First-principles data

Q: What does AM05 give for Cu5InP (space group P4/mmm)?
A: The cell volume V (Z = 1) is 94.11 Å³ and the volume per atom is 13.44 Å³.

Q: What does PET-MAD-S 1.6 (machine-learned potential) give for Ru3GeSi2 (space group P4/mmm)?
A: The unit cell volume (Z = 1) is 76.83 Å³.

Task: estimate the r²SCAN result for Na2ZrS3 (space group C2/m).
Answer: unit cell volume 504.5 Å³ and number of atoms in the cell 24

Q: What does BEEF-vdW give for rock-salt europium monosulfide?
A: The unit cell volume is 210.4 Å³ and the number of formula units Z is 4.

Task: estimate the r²SCAN result for Heusler Co2TiAl (space group Fm-3m).
Answer: unit cell volume (16 atoms) 196.8 Å³ and volume per atom 12.30 Å³

Task: estimate the PET-OMat-S (machine-learned potential) result for zinc-blende indium(III) antimonide.
Answer: volume of the conventional unit cell (8 atoms) 291.8 Å³

Q: What does HSE give for K4Ba4Hg4Bi3Sb (space group P-43m)?
A: The cell volume V (Z = 1) is 596.6 Å³ and the volume per atom is 37.29 Å³.

Q: What does GGA-PBEsol give for cubic TlCaF3 (remark: doubtful: two programs disagree under PBEsol)?
A: The conventional cell volume is 86.85 Å³ and the number of formula units Z is 1.